Computed values

CrMn7Si2B3 in No. 59 by r2SCAN meta-GGA -> bulk elastic modulus 163 GPa
half-Heusler LuPtSb by r2SCAN meta-GGA -> bulk elastic modulus 115 GPa
BaV10S16 in No. 2 by r2SCAN meta-GGA -> bulk elastic modulus 62 GPa
Y2PdPt3In2 in P3m1 by r2SCAN meta-GGA -> bulk elastic modulus 127 GPa
Ta3O6N in No. 8 by r2SCAN meta-GGA -> bulk elastic modulus 214 GPa
Sc5Ni4Au in No. 123 by r2SCAN meta-GGA -> bulk elastic modulus 117 GPa
PrY3S6 in No. 11 by r2SCAN meta-GGA -> bulk elastic modulus 76 GPa
La2PtLi in No. 26 by PET-OMat-S (machine-learned potential) -> bulk elastic modulus 46 GPa